ScLuO3 (P3m1) was studied in DFT-PBEsol, where its unit cell volume (5 atoms) equals 57.72 Å³.